r2SCAN+rVV10, harmonic predicts that La2SbI2 in P-3m1, no. 164 has a maximum phonon frequency (r2SCAN) of 166 1/cm, a r2SCAN phonon entropy S_ph(298 K) of 238.0 J/(mol K) and a largest imaginary phonon frequency from dispersion-corrected r2SCAN (given as negative, 0 if none) of 0 1/cm.
r2SCAN+rVV10, harmonic gives chalcopyrite Ga2SbAs a maximum phonon frequency (r2SCAN) of 270 1/cm, a r2SCAN phonon entropy S_ph(298 K) of 140.0 J/(mol K), a largest-magnitude imaginary frequency in the r2SCAN phonon spectrum (shown as negative, 0 if none) of 0 1/cm, a single-axis r.m.s. atomic displacement √⟨u²⟩ of Sb at T = 0 K (r2SCAN meta-GGA) of 0.0375 angstrom, a centroid of the Sb-projected phonon DOS calculated with r2SCAN of 135 1/cm and a Sb-sublattice mean force constant at the r2SCAN level of 163 N/m.